First-principles data

compound, symmetry, system, functional, remark, result, observed
PtNiRu2, "P4mm, #99", -, DFT-PBEsol, -, elastic modulus C44 176.3 GPa; Poisson's ratio (Voigt–Reuss–Hill average) 0.274; longitudinal wave speed cL in a polycrystal 5.888 km s⁻¹; transverse wave speed cT in a polycrystalline solid 3.287 km s⁻¹; Debye temperature derived from elastic moduli 462.4 K, -
In3Te2Se2, R-3m, random alloy, r²SCAN+rVV10, -, mean nearest-neighbor In–Te bond distance 3.00 Å; mean nearest-neighbor In–Se bond distance 2.88 Å, -
In2ZrCl6 (001) surface, "C2/m, #12", film 22.9 angstroms in thickness, DFT-r2SCAN, doubtful: the cell may not be fully relaxed, surface electron affinity (EA) 4.15 eV, -
ZnBr2, I41/acd, "Al on Zn's site, in the growth that favours it most", r²SCAN+rVV10 with HSE06 band edges, -, formation energy at the VBM for charge state +1 -2.21 eV; formation energy at the VBM for charge state 0 1.96 eV; formation energy at the VBM for charge state -1 4.99 eV, -
LaScNi2Al4, "Amm2, #38", -, DFT-r2SCAN, -, ρλ along the worst axis 25.9 ×10⁻¹⁶ Ω m², -
"interface of AlSb0.375As0.625 with In0.25Al0.75As0.5Sb0.5, strained to InP (001)", -, -, HSE06 with spin–orbit coupling, -, conduction-band offset (In0.25Al0.75As0.5Sb0.5 minus AlSb0.375As0.625) 0.156 eV; valence-band offset (AlSb0.375As0.625 minus In0.25Al0.75As0.5Sb0.5) -0.234 eV; calculated band gap Eg of AlSb0.375As0.625 1.523 eV; calculated band gap Eg of In0.25Al0.75As0.5Sb0.5 1.445 eV, -
Cr4SnSe8, "F-43m, #216", 600 K, DFT-r2SCAN, "metallic, and in good metals electrons carry most of the heat; the lattice part leaves out scattering by electrons, so may be too high", lattice thermal conductivity 3.4 W/m·K; lattice thermal conductivity κl in the absence of isotopic disorder 3.4 W/m·K; κL at 100 nm grain size 2.1 W/m·K; lattice thermal diffusivity 1.9 mm²/s; CV 1.74 MJ/(m³ K); heat-capacity-weighted anharmonic linewidth-to-frequency ratio in percent 2.1, -
ZrIr4Zn2Ga, "P4/mmm, #123", -, DFT-r2SCAN, -, electric field gradient (EFG) Vzz at zirconium nuclei -0.08 ×10²¹ V/m²; ηQ(Zr) 0.00; electric field gradient (EFG) Vzz at gallium nuclei 0.13 ×10²¹ V/m²; ηQ(Ga) 0.00, -
olivine-type NaLuSiO4, -, -, DFT-r2SCAN, -, E_above_hull 0.0 meV/atom; crystal binding energy relative to isolated atoms 6.26 eV/atom; ρ 5.45 g cm⁻³, -
Sc2ZrO5, "Cmcm, #63", -, DFT-r2SCAN, -, ε∞ (r2SCAN) 3.97, -
AlB4N5, "I-4, #82", -1.5% strain applied along the [001] axis, HSE06+BSE, -, 589 nm refractive index with excitonic contributions included 2.169, -
Hf3ZrPd4Ge4, "Cm, #8", +1% strain applied along the [100] axis, DFT-r2SCAN, -, distance from hafnium to the furthest atom in its first coordination sphere 3.351 Å; average transverse strain -0.248 %, -
ScZrS3, "P-6c2, #188", -, DFT-r2SCAN, -, electric field gradient (EFG) Vzz at scandium nuclei -2.57 ×10²¹ V/m²; ηQ(Sc) 0.00; absolute value of eQV_zz/h at the scandium nucleus 13.7 MHz; highest-frequency Sc NQR line 2.93 MHz; electric field gradient (EFG) Vzz at zirconium nuclei -9.81 ×10²¹ V/m²; ηQ(Zr) 0.00, -
NiGa2Cl8, "C2/c, #15", -, r²SCAN+U+rVV10, -, incompressibility 14 GPa, -
C14H19NO3S, "P-1, #2", -, r²SCAN+rVV10, -, hole effective mass along the a axis 2.9 m₀; mh* along c 18 m₀, -
double perovskite LiLa2NbO6, -, +1% (001) biaxial strain, r²SCAN+D3(BJ), -, elastic strain energy 1.339 meV/atom; ⟨σ∥⟩ (tension positive) 1.663 GPa, -
CeMnSi, "P4/nmm, #129", -, DFT-r2SCAN, "metallic, and in good metals electrons carry most of the heat", Pugh ratio (K/G) 1.28; compressional wave velocity 4.63 km s⁻¹; transverse sound velocity 2.86 km s⁻¹; average speed of sound 3.16 km s⁻¹; ΘD 341 K; minimum lattice contribution to the thermal conductivity 0.76 W/m·K, -
LaPt2Ge2, "P2_1/c, #14", -, DFT-r2SCAN, -, electric field gradient (EFG) Vzz at lanthanum nuclei -3.32 ×10²¹ V/m²; ηQ(La) 0.48; absolute value of eQV_zz/h at the lanthanum nucleus 16.5 MHz; highest-frequency La NQR line 3.46 MHz, -
Ag6PdF8, "P-31m, #162", -, DFT-r2SCAN, -, energy separation to the next valence band of the same spin 0.00 eV, -
Sc8RhZn2, "C2/m, #12", -, DFT-r2SCAN, -, volume per atom 21.0 Å3/atom, -
PbSe2, Pa-3, "Pb vacancy, in the growth that favours it most", r²SCAN+rVV10 with HSE06 band edges, "further charges may be stable; From another starting structure this defect rearranged the whole cell, so a lower form exists, its energies are upper limits, and its levels may be wrong; Its formation energy is below zero at every Fermi level, so either the crystal takes up this defect in bulk, or a competing phase that would limit it isn't listed", formation energy at the VBM for charge state -2 -0.20 eV; formation energy at the VBM for charge state -4 0.44 eV, -
thorium mononitride (111) (Fm-3m) on a Co2Al9 (101) (P2_1/c) substrate, -, -, r²SCAN+rVV10, -, work of separation W_sep 3.13 J/m^2; d_min (film–substrate) 2.31 Å, -
monoclinic NdAl3(BO3)4, "C2/c, #15", -, DFT-r2SCAN, -, vib. free energy (50 K) 108 meV/atom; vib. free energy (100 K) 107 meV/atom; vib. free energy (200 K) 103 meV/atom; vib. free energy (298 K) 93 meV/atom; vib. free energy (600 K) 35 meV/atom; vib. free energy (1000 K) -91 meV/atom, -
Rb2KPdCl5F, "Cm, #8", -, r²SCAN+SOC, -, volume per atom 27.4 Å3/atom, -
Ti6Pd5Zn, "Cmmm, #65", -, DFT-r2SCAN, -, net spin moment 0.00 Bohr magnetons per atom, -
palladium monotelluride (10-10) (P6_3/mmc) on a cesium hydride (100) (Fm-3m) substrate, -, -, r²SCAN+rVV10, this method failed a lab check: work of separation, work of separation W_sep 0.292 J/m^2, -
gamma-GeTe, Pnma, "+3% biaxial strain in the (001) plane, other dimensions held", r²SCAN+rVV10, -, lowest optical-branch frequency at the BZ center (negative for an imaginary mode) 18.06 cm-1, -
Rb2NpCl8, P-1, -, r²SCAN+rVV10, -, hole effective mass mh* at 12° from [100] 33 m₀, -
UPt5, F-43m, -, DFT-r2SCAN, -, U 6d contribution to N(EF) in states per eV per U atom 0.19; U 5f contribution to N(EF) in states per eV per U atom 1.70; Pt 5d contribution to N(EF) in states per eV per Pt atom 0.33, -
HgZn3Si4As8, "P222_1, #17", -, DFT-r2SCAN, -, shear modulus μ 45 GPa; elastic modulus 111 GPa, -
Ag2GeTeSe2, "Cmc2_1, #36", -, HSE06+D3, -, ω_max(Γ) in HSE06 without LO-TO splitting 310 cm-1; fraction of the total IR intensity in the strongest line (HSE06) 24 %; band strength A of the most intense infrared absorption with the HSE06 hybrid functional 165 km/mol per formula unit; volume-normalized sum of all IR mode intensities calculated with HSE06 4.29 km/mol per Å³, -
CaO, -, -, DFT-HSE06, -, formation energy from the elements -3.00 eV/atom, formation enthalpy = -151.7 kcal/mol (rock salt)